Calculated properties

PBEsol run on monoclinic CrS finished: cell volume = 103.4 Å³, number of atoms in the cell = 8, volume per atom = 12.92 Å³
r2SCAN run on Mg4N2Se (Cmcm) finished: cell volume = 389.6 Å³, number of atoms in the cell = 28, volume per atom = 13.92 Å³
r2SCAN+rVV10 run on CaMnC (P4/nmm, No. 129) finished: cell volume = 97.26 Å³, number of atoms in the cell = 6
PBE run on LaScAl2O6 (P4/mmm) finished: cell volume = 104.2 Å³, number of atoms in the cell = 10, volume per atom = 10.42 Å³
HSE06 run on HfZrIr2Sb2 (P-42m, No. 111) finished: cell volume = 255.3 Å³, number of formula units Z = 2, volume per atom = 21.27 Å³
r2SCAN+U run on CoSc2ZrO6 (Ibca, No. 73) finished: cell volume (Z = 8) = 956.0 Å³
r2SCAN+rVV10 run on Bi6Cd3Te2Cl8 (C2/m, No. 12) finished: cell volume = 1143 Å³, number of atoms in the cell = 38, volume per atom = 30.09 Å³
PET-MAD-S 1.6 (machine-learned potential) run on WIr5 (Amm2, No. 38) finished: cell volume = 174.6 Å³, number of atoms in the cell = 12